Calculated properties

According to r2SCAN+rVV10, Pmn21 Cu3AsS4(010) on Fm-3m Cs2TeCl6(111) has a work of separation of 0.29 J/m², a shortest distance across of 2.79 Å and an interface dipole of 0.80 eV. At the HSE06 hybrid DFT level, MnW₆O₁₂ (R3̄) shows a calculated least direct gap of 2.14 eV. At the r2SCAN shifted to the HSE06 gap level, Bi₂CdTcO₆ (R3) shows a calculated onset above band gap of 0.25 eV, an onset of direct absorption at 10 per μm of 3.05 eV, a direct absorption at 589 nm of 0.00 per μm and an efficiency of an ideal solar cell 0.5 μm thick by direct absorption of 7.4 %. At the r2SCAN+rVV10 level, the Nb₅Te₄(110) [I4/m]/WSi₂(101) [I4/mmm] interface shows a work of separation of 1.16 J/m², a shortest distance across of 2.65 Å and a contact potential of -1.15 eV. At the HSE06 hybrid DFT level, AgAlSeSO₈ (Cm) shows a volume of 13.4 Å³/atom. According to HSE06 hybrid DFT, BaGa₂As₂O₇ (Pnma) has a calculated band gap of 4.65 eV. At the DFT (PBEsol) level, Ca4N2BrI (R-3m) (remark: without LO-TO splitting) shows a highest zone-center phonon frequency of 476 cm-1. According to r2SCAN meta-GGA, Au₂PdIn (I4̄m2) has a density of 14.62 g/cm³, a mean distance to the nearest neighbour of 2.903 Å, a lattice constant a of 4.146 Å and a mean distance from the Pd site to its 12 nearest neighbours of 2.913 Å. According to mTASK, AgAl₃ (Pmmn) has a density of states within about 0.2 eV of the Fermi level of 0.246 states/eV per atom. At the r2SCAN+rVV10 with HSE06 band edges level, a SnO(001) [P4/nmm]/BaO(100) [Fm3̄m] heterostructure shows a valence offset (film less substrate) of 0.223 eV and a conduction offset (film less substrate) of -2.76 eV. At the HSE06 + SOC level, positive charge carriers (holes) in SiSe₂ (silicon diselenide) (I4/mcm) shows a highest power factor over relaxation time (300 K) of 5.1 ×10¹⁰ W/(m K² s), a highest power factor over relaxation time (600 K) of 16 ×10¹⁰ W/(m K² s) and a highest power factor over relaxation time (900 K) of 27 ×10¹⁰ W/(m K² s). According to HSE06 hybrid DFT, MgZnMo2N4 (Pm) has a calculated band gap of 1.29 eV.